Calculated properties

## Mg2GeSiN4 in Pmn21, N vacancy, site 2a at 0 0.64 0.65
HSE06 results
remark: further charges may be stable
double donor level (+2/+1) above E_v: 0.19 eV
double donor level (+2/+1) below E_c: 3.78 eV
donor level (+1/0) above E_v: 2.91 eV
donor level (+1/0) below E_c: 1.06 eV
acceptor level (0/-1) above E_v: 3.32 eV
acceptor level (0/-1) below E_c: 0.65 eV